Computed values

Within DFT-HSE06, Na$_2$AuGaF$_6$ [C2/m, #12] (remark: doubtful) is found to have a direction-averaged hole mass m$_h$ (harmonic mean) of 5.549 m0.

Within OFR2, CsRb$_2$Au$_3$SbAs [R3m, #160] is found to have a direction-averaged hole mass m$_h$ (harmonic mean) of 0.553 m0.

Within DFT-PBEsol, ordered In$_{0.4}$Ga$_{0.6}$P [Imm2, #44] (-1.6% biaxial strain in the (100) plane) is found to have a direction-averaged hole mass m$_h$ (harmonic mean) of 0.199 m0, an elastic strain energy of 5.795 meV/atom and a half-trace of the in-plane stress tensor (compression negative) of -2.657 GPa.

CCl$_2$F$_3$I [Cmce, #64] was studied in r²SCAN+D3(BJ)-ATM, where its direction-averaged hole mass m$_h$ (harmonic mean) equals 1.402 m0.

Kr [P6$_3$/mmc, #194] was studied in r²SCAN+rVV10, where its direction-averaged hole mass m$_h$ (harmonic mean) equals 1.978 m0.

Within DFT-r2SCAN, CdTe [P4$_2$/mnm, #136] (+3.38% shear strain between [001] and [110]) is found to have a direction-averaged hole mass m$_h$ (harmonic mean) of 0.286 m0, an elastic strain energy of 1.379 meV/atom and a shear stress component of 0.353 GPa. Experimentally, unstrained CdTe (zincblende, F-43m) has a hole mass of 0.66 m_e.

CaIn2Te4 [I4/m] was studied in DFT-PBEsol, where its direction-averaged hole mass m$_h$ (harmonic mean) equals 0.267 m0, its Voigt–Reuss–Hill shear modulus equals 9.93 GPa, its aggregate Young's modulus Y (VRH) equals 24.89 GPa, its elastic constant C$_{11}$ equals 31.90 GPa and its elastic constant C$_{12}$ equals 8.87 GPa.

ordered W$_{0.5}$Mo$_{0.5}$SeTe [Cm, #8] was studied in r²SCAN+D3(BJ), where its direction-averaged hole mass m$_h$ (harmonic mean) equals 1.387 m0.

Within mBEEF, Na$_2$RbRhCl$_6$ [R3, #146] (remark: doubtful) is found to have a direction-averaged hole mass m$_h$ (harmonic mean) of 4.644 m0.

ThSeF$_2$ [Pmmn, #59] (on the lattice of ThSF2) was studied in DFT-r2SCAN, where its direction-averaged hole mass m$_h$ (harmonic mean) equals 0.517 m0, its Voigt–Reuss–Hill shear modulus equals 57.57 GPa, its aggregate Young's modulus Y (VRH) equals 153.4 GPa, its polycrystalline Poisson's ratio ν (Hill average) equals 0.332 and its longitudinal wave speed c$_L$ in a polycrystal equals 5.067 km s⁻¹.

C2H2N4O12 [P21/c] was studied in DFT-r2SCAN (remark: doubtful), where its direction-averaged hole mass m$_h$ (harmonic mean) equals 4.001 m0.

Within DFT-PBEsol, MnZrO$_3$ [R3c, #161] (remark: doubtful) is found to have a direction-averaged hole mass m$_h$ (harmonic mean) of 7.167 m0.